DFT results

SG4 run on Y₂SnGeO₇ in Cm finished: volume of the conventional unit cell (Z = 2) = 326.0 Å³
PBE run on KTaO3 in Pm-3m finished: unit cell volume (Z = 1) = 65.38 Å³
vdW-DF-cx run on Na2ZnGe2S6 in Cc finished: cell volume V (44 atoms) = 1008 Å³
LDA run on Pt₃O₈ in R3̄ finished: unit cell volume (hexagonal axes) = 338.7 Å³, number of atoms in the cell = 33
HSE06 run on TlCuAu₂S₂ in Cmce finished: cell volume (24 atoms) = 686.9 Å³
r2SCAN run on In3GaO6 in R-3 finished: cell volume V (hexagonal axes, 60 atoms) = 732.0 Å³, volume per atom = 12.20 Å³
PET-OMAD-S+D3(BJ) (machine-learned potential) run on Cs2PbSnCl6 in P4/m finished: unit-cell volume = 323.9 Å³, number of formula units Z = 1
PBEsol+D3(BJ) run on SrIn₂S₄ in I422 finished: conventional cell volume = 338.6 Å³, number of formula units Z = 2
PBE run on SrHgPBr in Pmm2 finished: unit cell volume (Z = 1) = 127.7 Å³
r2SCAN run on MgPdCuAu in Pmmm finished: unit cell volume (4 atoms) = 59.56 Å³, volume per atom = 14.89 Å³
r2SCAN run on SrCuS2O6 in P-1 finished: unit-cell volume (40 atoms) = 547.2 Å³, volume per atom = 13.68 Å³
revPBE run on CoAl₂ in P3̄m1 finished: cell volume = 41.90 Å³, number of formula units Z = 1, volume per atom = 13.97 Å³
PBEsol run on Cs2PbO3 in Cmcm finished: conventional cell volume (Z = 4) = 531.2 Å³
r²SCAN-L run on MgCd₄Se₅ in I4̄ finished: volume of the conventional unit cell = 570.4 Å³, number of formula units Z = 2, volume per atom = 28.52 Å³
vdW-DF-cx run on Heusler Ni₂TiSn finished: cell volume V (16 atoms) = 221.4 Å³
PET-MAD-S 1.6 (machine-learned potential) run on MgZrZn2 in Fm-3m finished: cell volume (Z = 4) = 277.5 Å³